DFT results

* rhombohedral Al<sub>3</sub>FeTa<sub>2</sub> [R-3m, rhombohedral]: DFT-r2SCAN mean formation energy of a set of vacancies 2.49 eV
* rhombohedral PuErNa<sub>2</sub>O<sub>6</sub> [R-3, rhombohedral]: DFT-r2SCAN formation energy from the elements -2.69 eV/atom
* Y2ScAg [P4mm]: DFT-r2SCAN largest local spin moment inside an integration sphere 0.21 μB
* monoclinic LiNa<sub>2</sub>N<sub>9</sub> [C2/m, monoclinic]: DFT-PBEsol (remark: doubtful) formation energy from the elements -0.20 eV/atom
* tetragonal CdMgNa<sub>2</sub>As<sub>2</sub> [P-4m2, tetragonal]: DFT-PBEsol frequency of the lowest Γ-point optical mode (negative values denote imaginary frequencies) 87.38 cm-1
* MgRh6Bi4 [P-6m2]: DFT-r2SCAN average imaginary part of the interband relative permittivity (800–2500 nm) 33
* W5Mo [Cmmm]: DFT-r2SCAN computed E<sub>gap</sub> with SO coupling 0.00 eV
* CaSn2O3 [Pnma]: r2SCAN+rVV10 formation energy from the elements -2.04 eV/atom
* film of I4<sub>1</sub>/a ZrGeO<sub>4</sub> (001) on Fm-3m SnTe (100): r2SCAN+rVV10 ideal work of separation 0.374 J/m^2, minimum interfacial distance 2.29 Å, interfacial dipole -0.121 eV
* MoFe2P12 [Pbcn], Fe vacancy, in the growth that favours it most: r2SCAN with HSE06 band edges (remark: further charges may be stable) E<sub>form</sub> (E<sub>F</sub> at midgap) 3.03 eV
* monoclinic Cu<sub>5</sub>S<sub>3</sub> [C2/m, monoclinic]: DFT-PBEsol formation energy from the elements -0.16 eV/atom
* Y2Fe3Al14 [P63/mmc]: DFT-r2SCAN Fe-site V<sub>zz</sub> -2.92 ×10²¹ V/m², EFG asymmetry parameter η at the Fe site 0.55